Calculated properties

compound & space group & method & result \\
\hline
Ga2 In2 V1 & Fmmm & DFT-r2SCAN & unit-cell volume 440.9 Å³; number of atoms in the cell 20; volume per atom 22.04 Å³ \\
Ag3 Cu1 In2 & Pm & DFT-r2SCAN & unit-cell volume 107.6 Å³; number of atoms in the cell 6 \\
S4 Se2 Sn2 Ti1 & C2/m & rVV10 & unit-cell volume 423.8 Å³; number of atoms in the cell 18 \\
delafossite AgAlO₂ & R3̄m & DFT (LDA) & unit-cell volume (hexagonal axes) 128.1 Å³; number of formula units Z 3; volume per atom 10.68 Å³ \\
N3 Sc2 Ti1 & P3̄m1 & DFT-PBEsol & unit-cell volume 62.46 Å³; number of formula units Z 1 \\
Mo1 Nb1 O8 Ti2 & C2/m & DFT-PBEsol & unit-cell volume (Z = 2) 260.8 Å³ \\
CaCo2B2O6 & I4cm & PBE+U & unit-cell volume (Z = 4) 489.7 Å³ \\
Cs4 Cu1 O2 Rb1 S1 & P4/mmm & DFT-r2SCAN & unit-cell volume (Z = 1) 309.3 Å³; volume per atom 34.37 Å³ \\